Simulation summary

1. tetragonal PtPd2Tl (space group No. 123): PBEsol DOS near EF (about ±0.2 eV) 0.892 states/eV per atom, ⟨vF⟩ 3.314 10⁵ m/s, shear modulus (VRH average) 44.13 GPa, Young's modulus (Voigt–Reuss–Hill average) 122.4 GPa, second-order elastic constant C11 215.9 GPa, second-order elastic constant C12 159.0 GPa